formula  symmetry  functional  result
ordered Cs0.2Rb0.8I  No. 166  DFT-HSE06  cell volume V (hexagonal axes, 30 atoms) 1594 Å³
Sc5B4N2H2  No. 166  DFT-r2SCAN  unit cell volume (hexagonal axes, Z = 3) 395.9 Å³; volume per atom 10.15 Å³
ordered Hg0.25Zn0.75Se0.5Te0.5  No. 25  DFT-r2SCAN  conventional cell volume 216.3 Å³; number of atoms in the cell 8
RbBiSTe  R3m  DFT (LDA)  conventional cell volume (hexagonal axes, Z = 3) 380.9 Å³
rock-salt RbBr  -  DFT-PBE  unit cell volume 345.7 Å³; number of atoms in the cell 8
AlAuLa  No. 187  optB88-vdW  unit-cell volume (3 atoms) 73.57 Å³
Ta2NbSi2  P4/mbm  PET-OMat-S (machine-learned potential)  unit cell volume 159.6 Å³; number of atoms in the cell 10
CdIn4As4Se  R3m  DFT (LDA)  unit-cell volume (hexagonal axes, 30 atoms) 833.2 Å³
Ca2SrLi2  No. 139  DFT-r2SCAN  unit cell volume (Z = 2) 373.7 Å³; volume per atom 37.37 Å³
Cr4MnGaSi2  I4/mcm  DFT-r2SCAN  volume of the conventional unit cell 424.0 Å³; number of atoms in the cell 32
Nowotny–Juza ZnLiP  -  DFT-r2SCAN  volume of the conventional unit cell (Z = 4) 185.6 Å³
NiPdGe  No. 129  PET-OMat-S (machine-learned potential)  volume of the conventional unit cell (Z = 2) 83.01 Å³
Co2MoB2  No. 139  DFT-r2SCAN  volume of the conventional unit cell 91.91 Å³; number of formula units Z 2
AlInPO5  P1  DFT-r2SCAN  unit cell volume 184.5 Å³; number of formula units Z 2
Al2SeS  P3m1  r2SCAN+D3(BJ)  unit cell volume (16 atoms) 371.6 Å³; volume per atom 23.23 Å³
HClO  No. 148  r2SCAN+D4  unit-cell volume (hexagonal axes, Z = 18) 1135 Å³